Calculated properties

## rhombohedral GaTe (gallium telluride) [#166], at T = 600 K
r²SCAN+rVV10 results
median speed (heat carriers along the worst direction): 1.1 km/s
median lifetime (heat carriers along the worst direction): 46 ps

## orthorhombic BeSeO₃·H₂O [#19], at T = 300 K
DFT (r2SCAN) results
median speed (heat carriers): 2.5 km/s

## TlV3O8 [P21/m], at 300 K
DFT (r2SCAN) results
median speed (heat carriers along the best direction): 1.7 km/s
median lifetime (heat carriers along the best direction): 1.2 ps

## trigonal Sr₂(CN₂)F₂ [#164], at T = 300 K
DFT (r2SCAN) results
median speed (heat carriers): 2.7 km/s

## monoclinic Tl₂ZrS₃ [#11], at T = 300 K
r²SCAN+rVV10 results
median speed (heat carriers along the worst direction): 1.1 km/s
median lifetime (heat carriers along the worst direction): 14 ps

## trigonal CsCu₃O₂ [#164], at T = 300 K
DFT (r2SCAN) results
median speed (heat carriers along the worst direction): 0.96 km/s
median lifetime (heat carriers along the worst direction): 6.7 ps

## orthorhombic GaTeF [#58], at T = 300 K
r²SCAN+rVV10 results
median speed (heat carriers along the best direction): 1.5 km/s
median lifetime (heat carriers along the best direction): 8.8 ps

## orthorhombic Ba₂LuInSe₅ [#36], at T = 300 K
r²SCAN+rVV10 results
median speed (heat carriers along the worst direction): 1.3 km/s
median lifetime (heat carriers along the worst direction): 22 ps

## trigonal WMo₃Te₂Se₆ [#156], at T = 600 K
r²SCAN+rVV10 results
median speed (heat carriers along the worst direction): 1.4 km/s
median lifetime (heat carriers along the worst direction): 77 ps

## monoclinic SbB₃O₆ [#5], at T = 300 K
DFT (r2SCAN) results
median speed (heat carriers): 3.6 km/s

## monoclinic CoP₂O₆ (cobalt metaphosphate) [#15], at T = 600 K
r²SCAN+U results
median speed (heat carriers along the worst direction): 2.0 km/s
median lifetime (heat carriers along the worst direction): 3.5 ps

## Fr2Ti2O5 [C2/m], at 600 K
r²SCAN+U results
median speed (heat carriers along the best direction): 1.6 km/s
median lifetime (heat carriers along the best direction): 0.65 ps

## triclinic GaS₂ [#2], at T = 300 K
r²SCAN+rVV10 results
median speed (heat carriers along the best direction): 2.1 km/s
median lifetime (heat carriers along the best direction): 10 ps

## orthorhombic Sr₂ScAlO₅ [#36], at T = 600 K
DFT (r2SCAN) results
median speed (heat carriers along the worst direction): 2.3 km/s
median lifetime (heat carriers along the worst direction): 4.4 ps

## cubic Gd₂O₃ (gadolinium oxide) [#206], at T = 300 K
DFT (r2SCAN) results
median speed (heat carriers): 2.6 km/s
median lifetime (heat carriers): 45 ps

## hexagonal W₃MoTe₆Se₂ [#187], at T = 600 K
r²SCAN+rVV10 results
median speed (heat carriers along the worst direction): 1.2 km/s
median lifetime (heat carriers along the worst direction): 81 ps